First-principles data

## ZnIn₃AsSe₄ (space group P1), P1-type order, 44% pairs of dissimilar atoms
DFT (PBEsol) results
E_rel (reference: P1 ordering, 50% unlike pairs): 4.882 meV/atom